Simulation summary

La₄PAsSb₂ (P2/m) was studied in HSE06, where its unit cell volume equals 252.5 Å³, its number of formula units Z equals 1 and its volume per atom equals 31.56 Å³. Within PBE, Co₃Zr₄As₆P₂ (P-4m2) is found to have a unit cell volume of 251.5 Å³, a number of atoms in the cell of 15 and a volume per atom of 16.77 Å³.